Calculated properties

compound  theory  calculated TB-mBJ direct–fundamental bandgap difference ΔE<sub>g</sub> [eV]
wurtzite InSb  mBJ  0.00